compound; symmetry; method; remark; total magnetic moment [μB/formula unit]
BaSrCuGaO3Se; P4/nmm; HSE06+D3; -; 0.00
Cs3Sc2Br9; R3m; r2SCAN+rVV10; -; 0.00
Co6Ir; R-3; PBEsol; doubtful; 9.32
MgEu4Rh; F-43m; PBE+U; another spin order may be lower; 29.06
vanadium(II) oxide (VO); Cmcm; r2SCAN+U+rVV10; -; 0.00
MoReVO8; P3m1; rev-vdW-DF2; another spin order may be lower; 1.97
MgTeBr; P2/m; r2SCAN+rVV10; -; 0.00
Al5Co4Mn; P4/mmm; PBEsol; other calculations of this phase find no net moment; 1.74
Fe3InN; Pm-3m; r2SCAN; -; 0.00
V5Sn12S22; P-1; r2SCAN+rVV10; the magnetic order is undecided; 5.79
stannic iodate (Sn(IO3)4); P-1; r2SCAN+rVV10; -; 0.00
B2 CoFe; Pm-3m; AM05; -; 4.48
VSBr; P-3m1; r2SCAN+rVV10; the magnetic order is undecided; 2.00
OsReSc4BaSb; Cmcm; r2SCAN+rVV10; -; 0.00
Bi4CoMn7Sb4; C2/m; r2SCAN; -; 27.83
Ba2O2F2; C2/m; r2SCAN; -; 0.00
BaTi5O11; P21/c; r2SCAN; -; 0.00
MnCo; Pm-3m; r2SCAN-L; -; 4.03
Ga4Hg2Y3; P-62m; r2SCAN; -; 0.00
AgNi; R-3m; PBEsol; "doubtful; another spin order may be lower"; 0.52
PtTc2; R-3m; PBE; -; 0.00
Cu3Nb2O8; P-1; r2SCAN+U; -; 0.00
Zn2Ti3O8; P63mc; HSE06; -; 0.00
c-diindium trioxide; -; r2SCAN+rVV10; -; 0.00